First-principles data

scandium disilicide (Cmcm, #63)
functional: r2SCAN
ratio of absorption cross-section to particle volume for a small sphere suspended in water at wavelengths of 400 to 700 nm: 14 μm²/μm³
ratio of absorption cross-section to particle volume for a small sphere suspended in water at wavelengths of 700 to 1350 nm: 6.0 μm²/μm³